Simulation summary

With HSE06, we obtain for Al$_{2}$Rb$_{2}$Se$_{3}$S [P1, No. 1] (at 3 GPa) a longest Al bond length in the first coordination shell of 2.378 angstrom and a relative volume change of -14.20 %.